r²SCAN gives GaNiGe(1 1 0) surface (F-43m) (GaNiGe-terminated, with GaNiGe beneath) a work function of 4.75 eV.

r²SCAN+rVV10 predicts that ZnInAlTe3Se (P1) has an elastic constant (C44) of 26.1 GPa, an elastic constant (C55) of 26.1 GPa, an elastic constant (C66) of 32.4 GPa, an elastic constant (C14) of 0.1 GPa, an elastic constant (C15) of 3.6 GPa and an elastic constant (C16) of -4.5 GPa.

r²SCAN+rVV10 predicts that the BaTiO3(110) (P4mm)/Sb2S3(100) (Pnma) interface has a work of separation of 0.60 J/m², a shortest distance across of 2.89 Å and an interface dipole of -0.04 eV.

HSE06 gives ordered SnTe0.8S0.2 (I4/mmm) a theoretical band gap with spin-orbit coupling of 0.00 eV.

r²SCAN+rVV10 with HSE06 band edges predicts that a vertical MoSeS/SbI3 heterostructure of monolayers has an electron barrier from the lower sheet into the upper of -0.314 eV.

r²SCAN gives PdLaBa2 (P4/nmm) a states at the Fermi level of 0.81 per eV per atom.

HSE06 + spin-orbit coupling predicts that conduction-band electrons in sulvanite-type copper tantalum selenide (P-43m) has a Seebeck coefficient at 600 K (doping 1e+18 per cm³) of -704 μV/K, a Seebeck coefficient at 600 K (doping 1e+19 per cm³) of -506 μV/K, a Seebeck coefficient at 600 K (doping 1e+20 per cm³) of -308 μV/K and a Seebeck coefficient at 600 K (doping 1e+21 per cm³) of -118 μV/K.

r²SCAN gives Co4Mn2SiAs(0 1 1) surface (P2_1/m) a surface energy of 0.97 J/m².

r²SCAN gives Ca3Ba3Li8Si4N12 (C2/m) an electronic permittivity by r2SCAN of 5.00.

HSE06 predicts that Ti3Zr2Hf2N7 (R3m) has a density of states within about 0.4 eV of the Fermi level of 0.303 states/eV per atom.

HSE06 gives Se in place of Si at the interface of C49-TiSi2(021) on Si(110) (1.19×10¹⁴ per cm²) (remark: another sort of site lies lower; the contact is strongly strained; an idealized interface; the same calculation in r2SCAN failed its lab check) an energy relative to the main interface site (in place of Si, in the interior of Si) of 2.33 eV, an energy relative to the main interface site (in place of Si, in the third atomic layer of Si) of 1.38 eV, an energy relative to the main interface site (in place of Si, in the first atomic layer of Si) of 0.00 eV, an energy relative to the main interface site (as an interstitial, in the interface) of -0.58 eV and an energy relative to the main interface site (in place of Si, in the interior of C49-TiSi2) of 1.52 eV.

r²SCAN predicts that EuAl2S4 (Cccm) has a rms displacement along one axis at 298 K (Eu) of 0.110 Å, a rms displacement along one axis at 298 K (Al) of 0.096 Å and a rms displacement along one axis at 298 K (S) of 0.100 Å.